[r²SCAN+U+rVV10] SnTiFeO6 (P42nm, no. 102): unit cell volume (Z = 2) = 195.5 Å³
[DFT-PBE] Cu2Ti2ScSi3 (Cmcm, no. 63): unit cell volume (32 atoms) = 477.1 Å³, volume per atom = 14.91 Å³